* Al₂CaS₄ (Cccm, #66): DFT-LDA (remark: doubtful) hole eff. mass (directional harmonic avg.) 0.767 m_0
* ScCu₂Bi₂O₄Se₂ (I4/mmm, #139): r2SCAN+rVV10 ρλ product along the least favorable axis 699 ×10⁻¹⁶ Ω m²
* non-crystalline Te-Se (21 at.% Se, balance Te): r2SCAN+rVV10 (remark: a learned potential made the glass) harmonic specific heat at 100 K 0.178 J/g·K, harmonic specific heat at 150 K 0.195 J/g·K, harmonic specific heat at 200 K 0.202 J/g·K, harmonic specific heat at 250 K 0.206 J/g·K, harmonic specific heat at room temperature 0.208 J/g·K, harmonic specific heat at 400 K 0.210 J/g·K
* CuCdOS (P4/nmm, #129), +1.5% biaxial strain in the (100) plane: hybrid DFT (HSE06) average volume per atom 18.3 A^3/atom